Calculated properties

Q: What does r2SCAN+rVV10 give for BaSnP2Se8 in P-3?
A: The electron DOS mass m_de is 0.16 m_0, the effective density of states in the conduction band at 300 K is 1.6e+18 cm⁻³, the splitting between the lowest and second-lowest conduction bands is 1.86 eV, the effective hole mass is 1.2 m_0, the hole DOS effective mass is 1.7 m_0 and the valence band effective density of states N_v at 300 K is 5.7e+19 cm⁻³.

Task: estimate the r²SCAN result for LiNp5S8 in P1.
Answer: electron DOS mass m_de 2.8 m_0, effective density of states in the conduction band at 300 K 1.2e+20 cm⁻³, energy separation to the next conduction band of the same spin 0.04 eV, E_CBM(opposite spin) − E_CBM 0.27 eV, effective hole mass 7.0 m_0 and hole DOS effective mass 5.3 m_0

Task: estimate the r2SCAN+U+rVV10 result for NaMnIn2Cl5 in Cmc2_1.
Answer: electron DOS mass m_de 1.6 m_0, effective density of states in the conduction band at 300 K 5.3e+19 cm⁻³, energy separation to the next conduction band of the same spin 0.23 eV, effective hole mass 1.7 m_0, hole DOS effective mass 2.3 m_0 and valence band effective density of states N_v at 300 K 8.8e+19 cm⁻³

Q: What does r²SCAN give for BaSi2 in P4_332?
A: The electron DOS mass m_de is 2.5 m_0, the effective density of states in the conduction band at 300 K is 1e+20 cm⁻³, the splitting between the lowest and second-lowest conduction bands is 0.52 eV, the effective hole mass is 0.24 m_0, the hole DOS effective mass is 0.75 m_0 and the valence band effective density of states N_v at 300 K is 1.6e+19 cm⁻³.

Task: estimate the r2SCAN+rVV10 result for calcioaravaipaite (Ca2PbAlF9).
Answer: electron DOS mass m_de 3.8 m_0, effective density of states in the conduction band at 300 K 1.8e+20 cm⁻³, splitting between the lowest and second-lowest conduction bands 0.04 eV, effective hole mass 5.5 m_0, hole DOS effective mass 9.1 m_0 and valence band effective density of states N_v at 300 K 6.9e+20 cm⁻³

Task: estimate the r2SCAN+rVV10 result for Li2HfBr6 in P-31m.
Answer: electron DOS mass m_de 9.8 m_0, effective density of states in the conduction band at 300 K 7.8e+20 cm⁻³, splitting between the lowest and second-lowest conduction bands 0.03 eV, effective hole mass 1.3 m_0, hole DOS effective mass 2.7 m_0 and valence band effective density of states N_v at 300 K 1.1e+20 cm⁻³

Q: What does r²SCAN give for BaYON in Pca2_1?
A: The electron DOS mass m_de is 0.42 m_0, the effective density of states in the conduction band at 300 K is 6.9e+18 cm⁻³, the splitting between the lowest and second-lowest conduction bands is 0.20 eV, the effective hole mass is 1.8 m_0, the hole DOS effective mass is 4.3 m_0 and the valence band effective density of states N_v at 300 K is 2.2e+20 cm⁻³.

Task: estimate the r²SCAN result for BaMgH4 in Cmcm.
Answer: electron DOS mass m_de 1.3 m_0, effective density of states in the conduction band at 300 K 3.5e+19 cm⁻³, splitting between the lowest and second-lowest conduction bands 0.45 eV, effective hole mass 0.61 m_0, hole DOS effective mass 0.60 m_0 and valence band effective density of states N_v at 300 K 1.2e+19 cm⁻³